Calculated properties

## Sc2Sb2S3Te3 (Cm)
PBE+D3(BJ) results
conventional cell volume: 526.1 Å³
number of formula units Z: 2

## β-MnO2 (P42/mnm)
MACE-MPA-0 (machine-learned potential) results
volume of the unit cell: 58.69 Å³
number of formula units Z: 2

## α-W2ZrO8
r2SCAN meta-GGA results
cell volume V: 781.0 Å³
number of formula units Z: 4

## VTa2Si3C6 (No. 156)
PET-OMAD-S (machine-learned potential) results
conventional cell volume (Z = 1): 141.0 Å³
volume per atom: 11.75 Å³

## Al4Co6NbTa (No. 139)
MACE-MPA-0 (machine-learned potential) results
unit cell volume: 301.6 Å³
number of formula units Z: 2

## CaSrAs2 (No. 187)
HSE06 hybrid DFT results
cell volume: 115.2 Å³
number of atoms in the cell: 4
volume per atom: 28.80 Å³

## downeyite (SeO2)
rev-vdW-DF2 results
conventional cell volume (Z = 8): 353.1 Å³

## BeNi2Si2 (No. 164)
DFT (PBEsol) results
unit cell volume (Z = 1): 55.90 Å³

## hcp Co (No. 194)
MACE-MPA-0 (machine-learned potential) results
cell volume V: 21.74 Å³
number of atoms in the cell: 2

## Li3VO4 (I-42m)
DFT (PBEsol) results
conventional cell volume (Z = 2): 168.3 Å³
volume per atom: 10.52 Å³

## Zn3MgS2Te2 (No. 160)
rev-vdW-DF2 results
volume of the unit cell (hexagonal axes): 604.1 Å³
number of atoms in the cell: 24

## Nb2AsP (No. 8)
PET-MAD-S 1.6 (machine-learned potential) results
volume of the conventional unit cell (16 atoms): 268.1 Å³

## Cd2TeSe (P-4m2)
PET-OMat-S (machine-learned potential) results
unit cell volume (4 atoms): 132.2 Å³

## Y3Ag3SbS8 (R-3m)
r2SCAN meta-GGA results
unit cell volume (hexagonal axes, 45 atoms): 1020 Å³

## Sn2Ni2Cu3Ag (No. 166)
MACE-MPA-0 (machine-learned potential) results
unit-cell volume (hexagonal axes, 24 atoms): 351.4 Å³

## Cu3KRb2As2 (No. 166)
DFT (PBEsol) results
unit cell volume (hexagonal axes): 618.0 Å³
number of atoms in the cell: 24
volume per atom: 25.75 Å³